Simulation summary

crystal	space group	system	theory	remark	result
CrCa3N4	Pnma	-	r2SCAN shifted to the HSE06 gap	-	zero-frequency electronic refractive index 2.54; high-frequency dielectric constant 6.45; optical constant n at 589 nm 2.75; zero-frequency electronic birefringence Δn(0) 0.094; birefringence at a wavelength of 589 nm 0.135; absorption threshold for vertical transitions at α = 1 μm⁻¹ 2.90 eV
Ga2Te5 (digallium pentatelluride)	I4/m	As atom occupying a Te lattice site (As(Te)), Wyck. 8h, x/a = 0.19, y/b = 0.33, z/c = 0	r2SCAN+rVV10 with HSE06 band edges	-	(−/0) level relative to the valence band maximum 0.01 eV; (−/0) level's depth below the conduction band minimum 1.50 eV
ordered Mg0.4Zn0.6Se0.2S0.8	I-4m2	S-on-Se antisite (S(Se))	DD-RSH-CAM	further charges may be stable	(0/2+) level relative to the valence band maximum 0.02 eV; (0/2+) level's depth below the conduction band minimum 4.23 eV
Zn5La4Ca	P4/mmm	-	r²SCAN	-	shear modulus 26.2 GPa; tensile modulus 66.0 GPa; negative ratio of transverse to axial strain 0.26; ρ_calc 5.87 g/cm^3; incompressibility K 45.7 GPa; Ranganathan–Ostoja-Starzewski anisotropy index 0.59